BaV8O21 (space group No. 2), Mo-on-vanadium substitution (Mo_V), site 2i at 0.46 0.18 0.08 / r²SCAN with HSE06 band edges (remark: further charges may be stable) / transition level above valence band (+1/0) 2.25 eV
C6H4CsNO3 (space group P21/c), Cs vacancy / r²SCAN+rVV10 with HSE06 band edges (remark: further charges may be stable) / transition level above valence band (0/-1) 1.36 eV / transition level below conduction band (0/-1) 2.42 eV